Task: estimate the r²SCAN+rVV10 result for NbTeCl₃ in P1̄.
Answer: conventional cell volume 543.8 Å³ and number of atoms in the cell 20

Task: estimate the RPBE result for rutile MgF2 in P42/mnm.
Answer: conventional cell volume 72.86 Å³, number of atoms in the cell 6 and volume per atom 12.14 Å³

Task: estimate the DFT-PBEsol result for CdTaN₂ in P4/mmm.
Answer: conventional cell volume 46.04 Å³ and number of atoms in the cell 4

Q: What does r²SCAN+rVV10 give for TlGd2CuSe4 in Cmcm?
A: The conventional cell volume is 826.9 Å³, the number of atoms in the cell is 32 and the volume per atom is 25.84 Å³.